Compound & Space group & Case & Functional & Result \\
\hline
tetragonal YAgIn$_5$ & P4/mmm, tetragonal & - & r2SCAN & mean density of states in a window of roughly ±0.4 eV centred on E$_F$ 0.391 states/eV per atom \\
hexagonal LaYSc$_6$ & P-6m2, hexagonal & zirconium-for-scandium substitution (site 2 of 2), 16.7% Zr & r2SCAN+rVV10 & mean density of states in a window of roughly ±0.4 eV centred on E$_F$ 1.504 states/eV per atom \\
monoclinic Au$_5$Al$_2$ & C2/c, monoclinic & on the lattice of Cd5Al2 & LDA & mean density of states in a window of roughly ±0.4 eV centred on E$_F$ 0.347 states/eV per atom \\
IrWO4 & I41md & - & TPSS & mean density of states in a window of roughly ±0.4 eV centred on E$_F$ 0.472 states/eV per atom \\
tetragonal Pt$_9$AuSn$_2$ & P4/mmm, tetragonal & +1% biaxial strain in the (001) plane & v2-sregTM & mean density of states in a window of roughly ±0.4 eV centred on E$_F$ 0.798 states/eV per atom \\
trigonal Cr$_2$Co$_2$SiGe & P-3m1, trigonal & 4 + 4 superlattice & LAK & mean density of states in a window of roughly ±0.4 eV centred on E$_F$ 0.524 states/eV per atom; degree of spin polarisation around E$_F$ 11.99 %; largest on-site spin moment 2.769 μB \\
tetragonal Y$_6$Co$_4$NiPd & I4/mmm, tetragonal & - & HISS & mean density of states in a window of roughly ±0.4 eV centred on E$_F$ 0.444 states/eV per atom; degree of spin polarisation around E$_F$ 16.34 %; largest on-site spin moment 1.617 μB \\
tetragonal BaMg$_6$Al$_2$ & P4/mmm, tetragonal & cadmium-for-magnesium substitution (12-fold site), 1 in 48 & r2SCAN & mean density of states in a window of roughly ±0.4 eV centred on E$_F$ 0.402 states/eV per atom \\
rhombohedral Sn$_5$Se$_6$ & R-3m, rhombohedral & +1% biaxial strain in the (0001) plane & r2SCAN+rVV10 & mean density of states in a window of roughly ±0.4 eV centred on E$_F$ 0.411 states/eV per atom; total energy per atom referenced to zero strain 1.177 meV/atom; half-trace of the in-plane stress tensor (compression negative) 0.676 GPa \\
hexagonal Mo$_2$RuAl$_3$ & P6$_3$/mmc, hexagonal & - & MS1 & mean density of states in a window of roughly ±0.4 eV centred on E$_F$ 0.527 states/eV per atom \\
orthorhombic LaPtNi$_2$Pd$_2$ & Cmmm, orthorhombic & - & PBEsol & mean density of states in a window of roughly ±0.4 eV centred on E$_F$ 0.962 states/eV per atom; Hill-averaged shear modulus G$_H$ 69.02 GPa; polycrystalline Young's modulus (Hill) 181.5 GPa; energy relative to the composition-weighted average of LaPtPd$_4$ and LaPtNi$_4$ in their Cmmm forms 15.25 meV/atom; Poisson's ratio (Voigt–Reuss–Hill average) 0.315; speed of sound (longitudinal, polycrystalline) 4.765 km/s \\
monoclinic Y$_4$AsP$_2$ & P2$_1$/m, monoclinic & neutral arsenic antisite on the phosphorus site, 28-atom cell & HSE06 & mean density of states in a window of roughly ±0.4 eV centred on E$_F$ 0.452 states/eV per atom \\